Calculated properties

We ran HISS on ClPo [C2/m, monoclinic] and found that its theoretical smallest direct gap is 1.303 eV.
We ran r²SCAN on D019 Co3Mo (300 K) and found that its median heat-carrier MFP is 25 nm, its thermal-conductivity-weighted median phonon group velocity is 2.3 km s⁻¹ and its median τph (heat carriers) is 12 ps.
We ran rVV10 on 1T-VTe2 [P-3m1] (-3% biaxial strain in the (0001) plane) and found that its lowest zone-centre optic mode frequency (negative when imaginary) is 97.34 cm^-1.
We ran r²SCAN on YNbO4 [P2/c] and found that its mean energy of the longitudinal polar phonons is 75 meV.
When CaMg2WN4 (calcium magnesium tungsten nitride) [Pmn2_1, orthorhombic] is calculated with r²SCAN shifted to the HSE06 gap, the direct absorption onset at α = 1 μm⁻¹ is 4.72 eV, the theoretical energy difference ΔE (absorption onset minus band gap) is 0.33 eV, the direct absorption onset at α = 10 μm⁻¹ is 4.82 eV, the α_dir(589 nm) is 0.00 per μm and the ideal solar conversion efficiency of a 0.5 micron thick PV cell without phonon-assisted absorption is 0.0 %.
We ran r²SCAN shifted to the HSE06 gap on CaGe3Se4 [Pm] and found that its static refractive index n(0) is 3.69, its ion-clamped dielectric constant is 13.6, its refractive index at 589 nm is 4.41, its zero-frequency electronic birefringence Δn(0) is 0.498, its optical anisotropy Δn (589 nm) is 0.701 and its direct absorption onset at α = 1 μm⁻¹ is 1.06 eV.
When intermetallic Y3Pt2 [R-3, rhombohedral] is calculated with r²SCAN, the real part of the relative permittivity at 633 nm is -4.1 and the ε″(633 nm) is 16.
We ran PBEsol+DMFT on intermetallic FeAu9Zn2 [P4/mmm, tetragonal] and found that its long-time d-shell moment in the paramagnet (maximum over sites) is 2.800 μB and its largest instantaneous d-shell magnetic moment is 2.869 μB.
When intermetallic CrPd9Ga2 [P4/mmm, tetragonal] is calculated with r²SCAN, the shortest Pd–Ga distance is 2.72 angstrom, the first-neighbor distance r(Pd–Pd) is 2.73 angstrom and the shortest Cr–Pd distance is 2.75 angstrom.
When NaCa3IrO6 (sodium calcium iridium oxide) [R-3c, rhombohedral] is calculated with r²SCAN shifted to the HSE06 gap, the theoretical energy difference ΔE (absorption onset minus band gap) is 0.01 eV, the direct absorption onset at α = 10 μm⁻¹ is 1.42 eV and the ideal solar conversion efficiency of a 0.5 micron thick PV cell without phonon-assisted absorption is 30.4 %.
We ran GGA-PBEsol on Ra2LuBiO6 (radium lutetium bismuth oxide) [Fm-3m, cubic] (remark: doubtful) and found that its hole conductivity effective mass (directional harmonic mean) is 1.060 m0.
When intermetallic CaGa2Al4 [P4_2/mnm, tetragonal] is calculated with r²SCAN, the absorptive part of the interband relative permittivity at 0.5 eV is 40, the absorptive part of the interband relative permittivity at 0.75 eV is 52, the absorptive part of the interband relative permittivity at 1 eV is 68, the absorptive part of the interband relative permittivity at 1.25 eV is 66, the absorptive part of the interband relative permittivity at 1.5 eV is 62 and the absorptive part of the interband relative permittivity at 2 eV is 35.
When KGdZnSe3 (potassium gadolinium zinc selenide) [Cmcm, orthorhombic] is calculated with r²SCAN+rVV10, the formation energy per atom is -1.60 eV atom⁻¹.
When Sc4V2O9 (scandium vanadium oxide) [P-3c1, trigonal] is calculated with r²SCAN+U, the minimum optical vibrational frequency is 72 cm^-1.
When Cs2NbF6 (cesium niobium fluoride) [P-3m1, trigonal] is calculated with r²SCAN (remark: without LO-TO splitting), the highest optical phonon frequency at Γ is 580 cm^-1.
When Mg on Cu's site in CuInSeS [Cc] (in the growth that favours it most) is calculated with r²SCAN with HSE06 band edges, the formation energy with the Fermi level at midgap is 0.22 eV.